hexagonal Fe3Pb2Ge (P-6m2)
functional: PET-OMat-S (machine-learned potential)
unit-cell volume: 108.6 Å³
number of atoms in the cell: 6

beta-Si3N4
functional: PBE+D3
unit-cell volume (Z = 2): 147.6 Å³

monoclinic ZnTaVO6 (Cm)
functional: PET-OMat-S (machine-learned potential)
unit-cell volume: 218.6 Å³
number of atoms in the cell: 18

C21H17ClFN3O2 (P1)
functional: r²SCAN+rVV10
unit-cell volume: 443.2 Å³
number of atoms in the cell: 45

Cu2CdSiSSe3 (Cm)
functional: r²SCAN
unit-cell volume: 344.2 Å³
number of atoms in the cell: 16

monoclinic SnSiO4 (Pc)
functional: PET-OMAD-S (machine-learned potential)
unit-cell volume: 206.8 Å³
number of formula units Z: 2
volume per atom: 17.23 Å³

orthorhombic Na2BeSiO4 (C2221)
functional: r²SCAN
unit-cell volume (32 atoms): 341.8 Å³

hexagonal MoO2 (P63/mmc)
functional: r²SCAN+rVV10
unit-cell volume (Z = 2): 67.26 Å³
volume per atom: 11.21 Å³

B-V2O5 (C2/c)
functional: r²SCAN+rVV10
unit-cell volume: 281.7 Å³
number of formula units Z: 4

alpha-KrF2 (I4/mmm)
functional: r²SCAN+rVV10
unit-cell volume (6 atoms): 105.4 Å³
volume per atom: 17.57 Å³

monoclinic Ag4Ge2TeS5 (Cm)
functional: HSE06
unit-cell volume: 579.5 Å³
number of atoms in the cell: 24
volume per atom: 24.15 Å³

rhombohedral perovskite LaGaO3
functional: PBE
unit-cell volume (hexagonal axes, Z = 6): 369.5 Å³

hexagonal WMoTe4 (P-6m2)
functional: optB88-vdW
unit-cell volume: 164.4 Å³
number of formula units Z: 1

PbFCl-type LaOCl
functional: PBE
unit-cell volume: 119.1 Å³
number of atoms in the cell: 6

orthorhombic La2GeI2 (Pnma)
functional: r²SCAN+rVV10
unit-cell volume: 672.6 Å³
number of formula units Z: 4
volume per atom: 33.63 Å³

K2HfClBr5 (I4mm)
functional: PBEsol
unit-cell volume: 566.7 Å³
number of formula units Z: 2
volume per atom: 31.48 Å³

cubic Hf3TiC4 (Pm-3m)
functional: PET-OMAD-S (machine-learned potential)
unit-cell volume: 93.95 Å³
number of formula units Z: 1

wurtzite CdS
functional: r²SCAN
unit-cell volume (4 atoms): 101.6 Å³

hexagonal CeNiSb (P63/mmc)
functional: r²SCAN
unit-cell volume: 138.1 Å³
number of formula units Z: 2

cubic RbTaF3 (Pm-3m)
functional: PBE
remark: doubtful: a missing or small moment may come from starting with too little spin, or none
unit-cell volume: 83.10 Å³
number of formula units Z: 1

orthorhombic Tl2O2ClBr (Pmm2)
functional: SevenNet-0+D3(BJ) (machine-learned potential)
unit-cell volume: 140.4 Å³
number of formula units Z: 1
volume per atom: 23.40 Å³

monoclinic AlAsS4 (P21/c)
functional: HSE06+D3
unit-cell volume (Z = 4): 551.0 Å³

VO (Cmcm)
functional: r²SCAN
unit-cell volume: 155.8 Å³
number of atoms in the cell: 16

Sr2RuGa (R3m)
functional: PBEsol
unit-cell volume (hexagonal axes, 12 atoms): 380.7 Å³

monoclinic K5SnAs3 (P21/c)
functional: PET-OMat-S (machine-learned potential)
unit-cell volume: 1217 Å³
number of atoms in the cell: 36
volume per atom: 33.81 Å³

tetragonal BaPdGeSi2 (I4mm)
functional: LDA
unit-cell volume: 196.2 Å³
number of atoms in the cell: 10

Ta8Cr (I4/mmm)
functional: PBEsol
unit-cell volume: 305.8 Å³
number of atoms in the cell: 18
volume per atom: 16.99 Å³

WBSe3 (P-3m1)
functional: rev-vdW-DF2
unit-cell volume (Z = 2): 191.5 Å³

tetragonal Cs2CaI4 (I4/mmm)
functional: PBEsol
unit-cell volume (Z = 2): 688.8 Å³

tetragonal Ge2Si5C (I-4)
functional: PBE0
unit-cell volume: 279.8 Å³
number of atoms in the cell: 16

orthorhombic HfSn2SiO8 (Immm)
functional: MACE-MPA-0+D3(BJ) (machine-learned potential)
unit-cell volume (24 atoms): 270.8 Å³

trigonal SiBi4Se7 (P-3m1)
functional: r²SCAN+rVV10
unit-cell volume (12 atoms): 330.1 Å³